DFT results

[r²SCAN] ScZrP2 [Imma]: V/N = 18.6 Å3/atom
[GGA-PBEsol] In7Zr10N15 [P-3m1, #164]: V/N = 15.1 Å3/atom
[r2SCAN+rVV10] Tl2AgIrCl6 [Fm-3m]: V/N = 24.5 Å3/atom
[CHGNet 0.3.0 (machine-learned potential)] GaAl2P2As [P3m1, #156], +0.75% (0001) biaxial strain: V/N = 21.7 Å3/atom